First-principles data

Compound  Space group  Functional  Result
CsBiSe2  C2/c  r2SCAN+rVV10  unit cell volume (16 atoms) 648.0 Å³
K2Ba3Mg2H12  R-3m  DFT-r2SCAN  volume of the conventional unit cell (hexagonal axes) 926.8 Å³; number of atoms in the cell 57
Sc2AsPSe8  P1  vdW-DF-cx  unit cell volume (12 atoms) 303.7 Å³; volume per atom 25.31 Å³
InAg3O2  R-3m  DFT-PBE  unit cell volume (hexagonal axes, Z = 3) 361.0 Å³
LaYAl2O6  P4/mmm  DFT-r2SCAN  cell volume V 104.1 Å³; number of formula units Z 1
HfMoN2  P-6m2  DFT-PBE  unit cell volume 44.26 Å³; number of atoms in the cell 4
Ca3Ti2Ir2O12  Pm  r2SCAN+rVV10  unit cell volume 218.7 Å³; number of formula units Z 1
MnIrCoAl  F-43m  SevenNet-0 (machine-learned potential)  unit cell volume (Z = 4) 208.5 Å³
Au2O in the cuprite structure  -  WC  unit cell volume 103.3 Å³; number of formula units Z 2
Hf3CN2  C2/m  DFT-PBEsol  conventional cell volume (12 atoms) 140.2 Å³; volume per atom 11.68 Å³
TaNb5C3  Cm  PET-OMAD-S (machine-learned potential)  volume of the conventional unit cell (18 atoms) 247.6 Å³; volume per atom 13.76 Å³
zinc blende GaP  -  rSCAN  conventional cell volume 164.3 Å³; number of atoms in the cell 8
ThRhAs  F-43m  DFT-PBEsol  unit cell volume 267.2 Å³; number of atoms in the cell 12; volume per atom 22.27 Å³
Al2OSe2  Imm2  DFT-r2SCAN  unit cell volume 230.6 Å³; number of atoms in the cell 10
KHClI  Pm  SCAN+rVV10  unit cell volume (4 atoms) 140.4 Å³
Mg2Zr2Ag  I4/mmm  DFT-HSE06  unit cell volume (Z = 2) 213.5 Å³